Computed values

r2SCAN gives Al2CO (Pna2_1, no. 33) an Al phonon band center of 385 cm-1, a C phonon band center of 695 cm-1 and an O phonon band center of 441 cm-1.
r2SCAN gives La6Zn5Ga (Cmmm, no. 65) a N(EF) of 1.05 per eV per atom.
r²SCAN+D3(BJ) predicts that Zr2TiSe4S2 (C2/m, no. 12) has a lowest zone-center optical phonon frequency (negative if imaginary) of 33.91 cm-1.
r2SCAN gives Mg2Zr3Au3 (P6_3/mcm, no. 193) a mean net atomic charge of Mg from Bader analysis of 1.56 e, a mean net atomic charge of Zr from Bader analysis of 1.42 e and a mean net atomic charge of Au from Bader analysis of -2.46 e.
r²SCAN+rVV10 and r²SCAN predicts that C3H3CsN2O3S (P2_1/c, no. 14) has a Fröhlich electron-phonon coupling parameter for holes of 24.4 and an average longitudinal optical (LO) phonon energy of 27 meV.
r2SCAN gives LaRuZnGa2 (P4/mmm) a CIE 1976 lightness of 72, a redness (a*) of -3, a CIELAB b* of 0.00 and a CIELAB chroma C* of 3.
r2SCAN predicts that MoIr5 (P-62m) has a mean net atomic charge of Mo from Bader analysis of 1.18 e and a mean net atomic charge of Ir from Bader analysis of -0.24 e.
EAM (force field) gives gamma′-Ni3Al (Pm-3m, no. 221) (+1.6% [111] uniaxial strain, lateral dimensions fixed) a strain energy per atom of 3.133 meV/atom and a tension-positive uniaxial stress of 5.617 GPa.
r²SCAN+rVV10 gives Cs2AgAcI6 (P-3m1, no. 164) a calculated electronic band gap of 2.9 eV.
PET-OMat-S (machine-learned potential) predicts that K2Cu2CrTe4 (C2/m, no. 12) has a lowest zone-center optical phonon frequency (negative if imaginary) of 37.90 cm-1.
r2SCAN gives WGa4 (Im-3m, no. 229) a mean atoms-in-molecules (AIM) basin volume for W of 19.7 Å^3 and a mean atoms-in-molecules (AIM) basin volume for Ga of 20.0 Å^3.
r²SCAN+U and HSE06 predicts that Co2SiO4 (Pnma, no. 62) has a high-frequency dielectric constant ε∞ of 3.45, an ionic contribution to the dielectric constant of 4.63, an optical index n of 1.86, a double refraction of 0.054, an optical reflectivity at photon energies below Eg of 0.090 and an electronic contribution to the polarizability of 7.96 Å³ per formula unit. As measured, Co2SiO4 (beta (modified spinel), Imma) has a refractive index of 1.91 (at 589 nm, least principal value).